{"compound": "CrTi5", "space_group": "Cmmm", "method": "MACE-MPA-0 (machine-learned potential)", "unit cell volume [Å³]": 191.8, "number of atoms in the cell": 12}
{"compound": "O4SnZr", "space_group": "Pmm2", "method": "rigid-ion Morse (force field)", "unit cell volume (24 atoms) [Å³]": 297.5}
{"compound": "Li2S3", "space_group": "Cmc21", "method": "MACE-MPA-0 (machine-learned potential)", "conventional cell volume [Å³]": 399.2, "number of formula units Z": 4}
{"compound": "fcc La", "space_group": "Fm-3m", "method": "GGA-PBE", "unit cell volume [Å³]": 147.1, "number of atoms in the cell": 4}
{"compound": "GeLu2O5", "space_group": "C2/c", "method": "r2SCAN meta-GGA", "cell volume V [Å³]": 864.0, "number of atoms in the cell": 64, "volume per atom [Å³]": 13.50}
{"compound": "CaMgTi4O10", "space_group": "Amm2", "method": "Hartree-Fock", "cell volume V (32 atoms) [Å³]": 452.4}
{"compound": "BiNTe2Th", "space_group": "P4/nmm", "method": "r²SCAN+rVV10", "unit cell volume [Å³]": 287.7, "number of atoms in the cell": 10}
{"compound": "Hf2In5Ni2Zr2", "space_group": "P2/m", "method": "r2SCAN meta-GGA", "unit-cell volume (11 atoms) [Å³]": 221.3, "volume per atom [Å³]": 20.12}
{"compound": "Ga2O6Sr3", "space_group": "I4/mmm", "method": "MACE-MPA-0 (machine-learned potential)", "unit cell volume (22 atoms) [Å³]": 310.5}
{"compound": "cubic perovskite LiNbO3", "method": "DFT-LDA", "cell volume V (5 atoms) [Å³]": 58.47, "volume per atom [Å³]": 11.69}
{"compound": "Y3Zn4Si4", "space_group": "Immm", "method": "r2SCAN meta-GGA", "volume of the unit cell [Å³]": 402.8, "number of formula units Z": 2}
{"compound": "BiNbO6Zr", "space_group": "P-31c", "method": "r2SCAN meta-GGA", "unit cell volume [Å³]": 248.4, "number of atoms in the cell": 18}